First-principles data

Compound; Symmetry; Functional; Refractive indices for light polarised (at θ = 75° from z and φ = −155° from x); Refractive indices for light polarised (at θ = 86° from z and φ = −64° from x); Refractive indices for light polarised (at θ = 15° from z and φ = 40° from x)
In4Sn3O12; P1; DFT (r2SCAN); 2.099; 2.099; 2.103